Cs2CuBi in Cmcm, (100) surface / DFT-r2SCAN / surface ionization potential (IP) 1.55 eV
Hf2FeAl3 in P63/mmc / DFT-r2SCAN / average atomic basin volume of hafnium from Bader analysis 16.5 Å^3 / average atomic basin volume of iron from Bader analysis 20.7 Å^3 / average atomic basin volume of aluminum from Bader analysis 15.0 Å^3
La3ZnSn3 in C2/m / DFT-r2SCAN / K_0 58 GPa
AgCd2AlTe4 in I-42m, F on Te's site, in the growth that favours it most / r²SCAN+rVV10 with HSE06 band edges / E_form (E_F at midgap) 2.28 eV
calcite-type ScBO3, self-localized hole / DFT-r2SCAN / energy gain of the trapped state over the delocalized state 0.74 eV / height of the level above the top of the valence band 2.06 eV / structural distortion energy ΔE_dist 1.32 eV
LiIrGe in P4/nmm / DFT-r2SCAN / resistivity × MFP, worst axis 77.9 ×10⁻¹⁶ Ω m²
CaBi3O6 in No. 148 / DFT-r2SCAN / 3d-projected local density of states at the Fermi level per eV per calcium atom 0.030 / 6s-projected local density of states at the Fermi level per eV per bismuth atom 0.18 / 6p-projected local density of states at the Fermi level per eV per bismuth atom 0.046 / 2p-projected local density of states at the Fermi level per eV per oxygen atom 0.29
Hf3Zr3FeSn2 in P-62m / r²SCAN + SOC / orbital magnetic moment of iron with spins along the b axis 0.037 μB
PrCuGe2 in Cmcm, (131) surface / DFT-r2SCAN (remark: on (131), with the saddle 0.14 eV below the gas) / E_a(H2O(g) dissociative adsorption, r2SCAN) 0.00 eV
Ba2ZnGa5 in No. 63 / DFT-r2SCAN / resistivity × MFP, worst axis 89.3 ×10⁻¹⁶ Ω m²
CuAg9 in Cmmm / DFT-r2SCAN / number of 3d electrons per copper atom in filled states 9.9 / Cu 3d-band center vs. E_F (occupied states) -2.38 eV / number of 4d electrons per silver atom in filled states 9.9 / Ag 4d-band center vs. E_F (occupied states) -4.82 eV
Y4RuZn in No. 216 / DFT-r2SCAN / formation enthalpy -0.28 eV atom⁻¹
Cs4Rb2C32Te9 in No. 25 / r²SCAN+rVV10 / mean atomic volume 20.9 A^3/atom
Fe2Pd5Pt in No. 55 / r²SCAN + SOC / spin magnetisation 0.92 T
NaLiCO3 in No. 189, Cl at the O position (ClO) (5-fold site), 1/18 substitution / MACE-MPA-0 (machine-learned potential) / ΔE_sub 3.52 eV
Zr3O3N2 in Cm / DFT-r2SCAN / K_0 184 GPa
Cd2MnI6 in No. 162 / DFT (LDA) / formation enthalpy -0.87 eV atom⁻¹
orthorhombic Pd7Se4(010)/monoclinic SrSiO3(11-1) stack / r²SCAN+rVV10 (remark: this method failed a lab check: work of separation) / work of separation per unit area 0.962 J m⁻²
Na6CdF12 in R-3 / DFT-r2SCAN / mean atomic volume 14.0 A^3/atom
defect chalcopyrite ZnGa2Te4 in No. 82 / r²SCAN and r²SCAN+rVV10 / highest infrared-active longitudinal optical mode frequency 226 cm-1
La6CoNiIn2 in No. 2 / DFT-r2SCAN / average atomic basin volume of lanthanum from Bader analysis 27.5 Å^3 / average atomic basin volume of cobalt from Bader analysis 20.6 Å^3 / average atomic basin volume of nickel from Bader analysis 21.9 Å^3 / average atomic basin volume of indium from Bader analysis 50.3 Å^3
Ti2MnFePt2Ga2 in No. 115 / r²SCAN + SOC / orbital magnetic moment of titanium with spins along c -0.006 μB / Ti orbital moment for magnetization along the a axis 0.002 μB
Sr2SnS4 in No. 40, Mn at the Sn position (MnSn) / DFT-HSE06 / (+1/0) CTL above the VBM 0.95 eV / (+1/0) CTL below the CBM 2.66 eV / (0/-1) CTL above the VBM 1.37 eV / (0/-1) CTL below the CBM 2.23 eV / (-1/-2) CTL above the VBM 1.73 eV / (-1/-2) CTL below the CBM 1.88 eV
Ni2Ti3V(PO4)6 in No. 1 / r²SCAN+U / shear modulus of elasticity 55.7 GPa / Young's modulus (Y) 148 GPa / Poisson's ratio ν 0.33 / density 3.38 g/cm^3 / bulk modulus (K) 143 GPa / A_U 0.33
LaIr2GaGe in No. 129 / DFT-r2SCAN / colour parameter L* 75 / CIE a* -5 / CIELAB b* -1 / CIE 1976 a,b chroma 5
Ba2CuFeO3S in No. 129, -1.2% equibiaxial strain in (100) / DFT-HSE06 / net magnetization 0.62 μB per atom
Y3.833Sc2.167WO12 in No. 148, random mixed crystal / DFT-r2SCAN / alloy mixing energy E_mix 13.7 meV atom⁻¹ / regular-solution interaction parameter 0.187 eV per shared site / density 5.58 g/cm^3 / unit-cell volume increase over the Vegard value 0.6 %
CaPdPtGa2 in P4/nmm / DFT-r2SCAN / σ_abs/V for a small spherical nanoparticle in water at λ = 400–700 nm 28 μm²/μm³ / σ_abs/V for a small spherical nanoparticle in water at λ = 700–1350 nm 4.3 μm²/μm³
C4H6S2 in P21/c / HSE06+D3 / calculated lowest direct bandgap 2.841 eV
LiGdSn in No. 186, recoil-free γ-ray resonance absorption by gadolinium-155 / DFT-r2SCAN / ⟨δ⟩ relative to the SmPd3 source 0.47 mm/s
Cs2NaCdF6 in Fm-3m, at 4 GPa / DFT-r2SCAN / lowest zone-center optical phonon frequency (negative if imaginary) 79.75 cm-1
Li5BS4 in Pmmn / DFT-HSE06 / calculated band gap 4.30 eV